Simulation summary

C7H7ClCuNO2 [P2_1/c] by r²SCAN+rVV10 -> volume 9.9 Å³ per atom
thulium gallium oxide (TmGaO3) [P6_3cm] by DFT (r2SCAN) -> volume 11.8 Å³ per atom
Na2GeAs2 [Ibam] by r²SCAN+rVV10 -> volume 24.7 Å³ per atom
titanium silver gold phosphide (TiAgAu2P5) [P2_1/m] by r²SCAN+rVV10 -> volume 18.5 Å³ per atom
intermetallic Ca5Al2 [Ibam] by DFT (r2SCAN) -> volume 32.0 Å³ per atom
Pb4CdSeTe4 [Imm2] by DFT-LDA -> volume 31.1 Å³ per atom
HgCu2SiSe3S [Cm] by DFT (r2SCAN) -> volume 21.6 Å³ per atom
intermetallic TiCoAg [I4mm], at 7.5 GPa by DFT (r2SCAN) -> volume 13.8 Å³ per atom
Bi0.5Sc0.5FeO3 [R3c], random alloy by r²SCAN+U -> volume 11.7 Å³ per atom
intermetallic Ca11Bi10 [I4/mmm] by r²SCAN+rVV10 -> volume 31.4 Å³ per atom
TaNbB4 [P6/mmm] by r²SCAN+SOC -> volume 9.2 Å³ per atom
intermetallic Ba3Zn2Ga [C2/c] by DFT (r2SCAN) -> volume 34.5 Å³ per atom